Calculated properties

PBEsol run on trigonal Mg2MnPd3 [P-3m1, trigonal], (10-10) slab, t_film = 3.8 Å (remark: not the ground state) finished: degree of spin polarisation around EF = -6.25 %
MGGAC run on Fe3O4 [Cmcm], Mo substituting for Fe (site 1 of 2), 1 in 18 (remark: not the ground state) finished: degree of spin polarisation around EF = -94.56 %, total magnetization of the cell = 78 μB, maximum site-projected spin moment = 4.093 μB
r²SCAN run on tetragonal Ta5Mn4Co [P4/mmm, tetragonal] finished: degree of spin polarisation around EF = 30.93 %, G_VRH = 119.6 GPa, Hill Young's modulus EH = 308.9 GPa, single-crystal elastic constant C11 = 460.8 GPa, single-crystal elastic constant C12 = 135.8 GPa, single-crystal elastic constant C13 = 144.2 GPa
AM05 run on orthorhombic Ni2Cu3 [Immm, orthorhombic], +1% equibiaxial strain in (100) (remark: doubtful) finished: degree of spin polarisation around EF = -21.37 %
MS-PBEl run on CaV2S4 [Pnma] finished: degree of spin polarisation around EF = 99.90 %, maximum site-projected spin moment = 1.932 μB
PBEsol run on cubic VAl12 [Im-3, cubic], (001) slab, t_film = 7.5 Å finished: degree of spin polarisation around EF = 1.17 %, maximum site-projected spin moment = 0.602 μB
PBEsol run on hexagonal VNi7 [P-6m2, hexagonal], with the lattice vectors of HfNi7 (remark: doubtful) finished: degree of spin polarisation around EF = -22.26 %
AM05 run on cubic Cs2KVCl6 [Fm-3m, cubic] finished: degree of spin polarisation around EF = 100 %, maximum site-projected spin moment = 1.959 μB